At the PET-OMat-S (machine-learned potential) level, RbKCu4Cl4I2 (Pm) shows a unit cell volume of 330.2 Å³ and a number of formula units Z of 1.